Calculated properties

monoclinic InSb₂Se (P2₁/m, monoclinic) was studied in r2SCAN+rVV10, where its unit cell volume equals 228.4 Å³ and its number of atoms in the cell equals 8.

Within PBEsol, Hf6RuRh (I4/mmm) is found to have a conventional cell volume (16 atoms) of 303.1 Å³ and a volume per atom of 18.94 Å³.

Within PET-OMAD-S (machine-learned potential), tetragonal ZrAu₂ (I4/mmm, tetragonal) is found to have a unit cell volume of 109.3 Å³ and a number of atoms in the cell of 6.

cubic NiPt₂S₄ (Fd3̄m, cubic) was studied in r²SCAN, where its unit cell volume (Z = 8) equals 941.4 Å³.

Within r2SCAN+rVV10, Nb4PTe4 (Pbam) is found to have a volume of the conventional unit cell of 938.9 Å³ and a number of formula units Z of 4.

Ti2VCN2 (I4mm) was studied in PBEsol, where its cell volume V equals 110.2 Å³ and its number of formula units Z equals 2.

Within r²SCAN, WRh5Zn4 (P4/mmm) is found to have a cell volume V of 135.4 Å³ and a number of formula units Z of 1.

Within r2SCAN+D4, trigonal Cs₂CaCdI₆ (P3̄m1, trigonal) is found to have a unit-cell volume of 440.8 Å³ and a number of atoms in the cell of 10.

Fe3S8 (R-3) was studied in r²SCAN, where its unit cell volume (hexagonal axes) equals 495.3 Å³ and its number of atoms in the cell equals 33.

Within r2SCAN+rVV10, rhombohedral YBiO₃ (R3c, rhombohedral) is found to have a volume of the conventional unit cell (hexagonal axes) of 465.0 Å³ and a number of atoms in the cell of 30.

rhombohedral NdOF (R-3m) was studied in rev-vdW-DF2, where its volume of the unit cell (hexagonal axes, 18 atoms) equals 269.1 Å³.

CdPbSTe (P3m1) was studied in PET-MAD-S 1.6 (machine-learned potential), where its unit cell volume (4 atoms) equals 137.5 Å³ and its volume per atom equals 34.36 Å³.

Within HSE06, rhombohedral KPrO₂ (R3̄m, rhombohedral) is found to have a volume of the conventional unit cell (hexagonal axes) of 218.2 Å³ and a number of formula units Z of 3.

Within MACE-MPA-0 (machine-learned potential), ZnCdSi2P3As (P1) is found to have a unit cell volume of 171.0 Å³ and a number of atoms in the cell of 8.

orthorhombic TlScF₄ (Cmcm, orthorhombic) was studied in r2SCAN0, where its volume of the conventional unit cell equals 424.8 Å³, its number of atoms in the cell equals 24 and its volume per atom equals 17.70 Å³.

Within SCAN, LiBH4 (Pnma) is found to have a unit cell volume of 203.3 Å³ and a number of atoms in the cell of 24.

cubic platinum disulfide (Pa3̄, cubic) was studied in optB88-vdW, where its cell volume V equals 209.3 Å³, its number of atoms in the cell equals 12 and its volume per atom equals 17.44 Å³.

orthorhombic NbC₂O₄ (Amm2, orthorhombic) was studied in r2SCAN+rVV10, where its unit cell volume equals 432.9 Å³ and its number of formula units Z equals 4.

HfZrN2 (R-3m) was studied in PBEsol, where its unit cell volume (hexagonal axes, 12 atoms) equals 139.2 Å³.

Within PET-OMAD-S (machine-learned potential), orthorhombic Ta₂SiGe (Pmm2, orthorhombic) is found to have a volume of the unit cell of 64.22 Å³ and a number of formula units Z of 1.

Within LDA, tetragonal KHCl₂ (I4/mcm, tetragonal) is found to have a unit cell volume (16 atoms) of 338.7 Å³.

Within PBEsol, monoclinic PbNbS₃ (Pc, monoclinic) is found to have a unit cell volume of 440.6 Å³, a number of formula units Z of 4 and a volume per atom of 22.03 Å³.

orthorhombic Ba₂CdP₂ (Cmc2₁, orthorhombic) was studied in r²SCAN, where its cell volume (20 atoms) equals 615.8 Å³.

Within LDA, monoclinic Fe₂CoNi₃ (P2/m, monoclinic) is found to have a unit cell volume of 61.62 Å³ and a number of atoms in the cell of 6.

zinc-blende boron phosphide was studied in rev-vdW-DF2, where its conventional cell volume (8 atoms) equals 93.68 Å³ and its volume per atom equals 11.71 Å³.

Within r²SCAN, orthorhombic ordered Cr₂Ga₀.₅Al₀.₅ (Cmmm, orthorhombic) is found to have a cell volume V (12 atoms) of 161.2 Å³ and a volume per atom of 13.43 Å³.

Within Stillinger-Weber (force field), trigonal CdHgZnTe₃ (P3m1, trigonal) is found to have a conventional cell volume of 191.1 Å³ and a number of formula units Z of 1.

Within r2SCAN+rVV10, monoclinic BaSeF (C2/m, monoclinic) is found to have a volume of the conventional unit cell of 289.3 Å³ and a number of atoms in the cell of 12.

PbSb2O6-type manganese antimonate was studied in r²SCAN, where its volume of the conventional unit cell (9 atoms) equals 109.4 Å³.

Within r²SCAN, orthorhombic ZrW₂N₄ (Pnnm, orthorhombic) is found to have a unit cell volume of 159.9 Å³, a number of atoms in the cell of 14 and a volume per atom of 11.42 Å³.

Within PET-OMat-S (machine-learned potential), zinc-blende molybdenum mononitride is found to have a unit-cell volume of 100.2 Å³ and a number of formula units Z of 4.

Hg2Cd3S2Te3 (Imm2) was studied in LDA, where its unit cell volume equals 590.5 Å³ and its number of formula units Z equals 2.